First-principles data

CsCl-type TiRu by PBE+SOC => cell volume (2 atoms) 29.24 Å³, volume per atom 14.62 Å³
L21 Ni$_{2}$FeAl by r²SCAN => unit cell volume 185.6 Å³, number of formula units Z 4, volume per atom 11.60 Å³
Fr$_{3}$Am$_{2}$Cl$_{8}$ (P$\bar{1}$, triclinic) by r²SCAN+rVV10 => unit cell volume (Z = 1) 469.8 Å³, volume per atom 36.14 Å³
NiPd$_{4}$Au (Pmmm, orthorhombic) by r²SCAN => cell volume 89.10 Å³, number of formula units Z 1